Simulation summary

crystal & symmetry & method & result \\
\hline
In2AlAs3 & I-4m2 & r2SCAN+rVV10 and r2SCAN & maximum e33 over all directions 0.05 C m⁻²; effective d33 along the optimum direction 0.6 pC/N; max. shear d coefficient 1.2 pC/N; magnitude of the hydrostatic piezoelectric coefficient dh 0.0 pC/N; longitudinal piezoelectric g constant maximised over direction 5.2 mV m/N; maximum piezoelectric coupling k² for the thickness mode 0.0 % \\
Lu2O & P-3m1 & HSE06 & computed Eg 0.0 eV \\
RbAgBr6 & P-1 & r2SCAN+rVV10 & shortest Br–Br distance 2.39 Å; shortest Ag–Br distance 2.51 Å; shortest Rb–Br distance 3.38 Å \\
GST(0001)/hexagonal molybdenum disulfide (0001) stack & - & r2SCAN+rVV10 with HSE06 band edges & band offset VBM(Ge2Sb2Te5) − VBM(MoS2) 0.94 eV; band offset CBM(Ge2Sb2Te5) − CBM(MoS2) -0.17 eV \\